* Mg2SiO4 (dimagnesium silicate) (P-3m1, trigonal), 600 K: DFT-r2SCAN phonon frequency below which 50% of the heat is carried 135 cm^-1, phonon frequency below which 90% of the heat is carried 428 cm^-1
* Al2BiO8Sb (Cmmm, orthorhombic), 300 K: DFT-r2SCAN phonon frequency below which 50% of the heat is carried 88 cm^-1, phonon frequency below which 90% of the heat is carried 260 cm^-1
* CdP2 (cadmium diphosphide) (I4122, tetragonal), 300 K: DFT-r2SCAN phonon frequency below which 50% of the heat is carried 35 cm^-1, phonon frequency below which 90% of the heat is carried 110 cm^-1
* HoNaSe2 (R-3m, rhombohedral), 300 K: r²SCAN+rVV10 phonon frequency below which 50% of the heat is carried 66 cm^-1, phonon frequency below which 90% of the heat is carried 141 cm^-1
* MgAgAs-type AuHoSn, 600 K: DFT-r2SCAN phonon frequency below which 50% of the heat is carried 45 cm^-1, phonon frequency below which 90% of the heat is carried 116 cm^-1
* MoTeS (R3m), at 600 K: r²SCAN+rVV10 phonon frequency below which 50% of the heat is carried 71 cm^-1, phonon frequency below which 90% of the heat is carried 118 cm^-1
* GeSiSe3 (P-31m), at 300 K: r²SCAN+rVV10 phonon frequency below which 50% of the heat is carried 34 cm^-1, phonon frequency below which 90% of the heat is carried 81 cm^-1
* PSe (C2/m, monoclinic), 600 K: r²SCAN+rVV10 phonon frequency below which 50% of the heat is carried 69 cm^-1, phonon frequency below which 90% of the heat is carried 149 cm^-1
* MgMnF5 (P-1), at 300 K: r²SCAN+U phonon frequency below which 50% of the heat is carried 72 cm^-1, phonon frequency below which 90% of the heat is carried 291 cm^-1
* CaZnOS (calcium zinc oxysulfide) (Cmc21, orthorhombic), 300 K: DFT-r2SCAN phonon frequency below which 50% of the heat is carried 58 cm^-1, phonon frequency below which 90% of the heat is carried 165 cm^-1
* F4KPr (Pnma, orthorhombic), 600 K: DFT-r2SCAN phonon frequency below which 50% of the heat is carried 55 cm^-1, phonon frequency below which 90% of the heat is carried 144 cm^-1
* Cd2Se3Zn (Imm2, orthorhombic), 300 K: r²SCAN+rVV10 phonon frequency below which 50% of the heat is carried 28 cm^-1, phonon frequency below which 90% of the heat is carried 73 cm^-1
* cubic dimagnesium germanide, 600 K: DFT-r2SCAN phonon frequency below which 50% of the heat is carried 102 cm^-1, phonon frequency below which 90% of the heat is carried 221 cm^-1
* PtS2 (platinum disulphide) (P63mc, hexagonal), 300 K: r²SCAN+rVV10 phonon frequency below which 50% of the heat is carried 82 cm^-1, phonon frequency below which 90% of the heat is carried 126 cm^-1
* Al4Mo (Cm, monoclinic), 600 K: DFT-r2SCAN phonon frequency below which 50% of the heat is carried 76 cm^-1, phonon frequency below which 90% of the heat is carried 214 cm^-1
* MnGaAlO4 (Cmcm), at 600 K: r²SCAN+U phonon frequency below which 50% of the heat is carried 88 cm^-1, phonon frequency below which 90% of the heat is carried 223 cm^-1
* AuBiO2 (P21/m, monoclinic), 300 K: r²SCAN+rVV10 phonon frequency below which 50% of the heat is carried 35 cm^-1, phonon frequency below which 90% of the heat is carried 134 cm^-1
* NaAl(CO3)(OH)2 (sodium aluminum hydroxycarbonate) (Imma, orthorhombic), 300 K: DFT-r2SCAN phonon frequency below which 50% of the heat is carried 88 cm^-1, phonon frequency below which 90% of the heat is carried 471 cm^-1
* SrGeS2 (Pmc21), at 300 K: DFT-r2SCAN phonon frequency below which 50% of the heat is carried 53 cm^-1, phonon frequency below which 90% of the heat is carried 145 cm^-1
* perovskite lanthanum lutetium oxide, 300 K: DFT-r2SCAN phonon frequency below which 50% of the heat is carried 48 cm^-1, phonon frequency below which 90% of the heat is carried 214 cm^-1
* B2 ruthenium monoaluminide, 600 K: DFT-r2SCAN phonon frequency below which 50% of the heat is carried 91 cm^-1, phonon frequency below which 90% of the heat is carried 141 cm^-1
* Sc2S3 (discandium trisulfide) (P-3m1, trigonal), 300 K: r²SCAN+rVV10 phonon frequency below which 50% of the heat is carried 64 cm^-1, phonon frequency below which 90% of the heat is carried 161 cm^-1
* Dy2OS2 (Pnma, orthorhombic), 600 K: DFT-r2SCAN phonon frequency below which 50% of the heat is carried 43 cm^-1, phonon frequency below which 90% of the heat is carried 135 cm^-1
* AlCu2MnSe4 (I-4, tetragonal), 300 K: DFT-r2SCAN phonon frequency below which 50% of the heat is carried 35 cm^-1, phonon frequency below which 90% of the heat is carried 79 cm^-1